{"formula": "Ta-Mo-Rh compound Ta₂MoRh", "sg": "P4/mmm", "xc": "r2SCAN+rVV10", "electronic density of states near the Fermi level (within about 0.2 eV) [states/eV per atom]": 0.641, "mean Fermi speed [10⁵ m/s]": 4.531}
{"formula": "Zr₅Al₃S (zirconium aluminum sulfide)", "sg": "P6₃/mcm", "xc": "r²SCAN", "density of electronic states at εF [per eV per atom]": 0.57}